Calculated properties

Q: What does HSEsol give for tetragonal PtAu (P4/nmm, no. 129) (superlattice with a 2 + 2 repeat)?
A: The density of electronic states g(E) within roughly 0.4 eV on either side of the Fermi level is 0.619 states/eV per atom.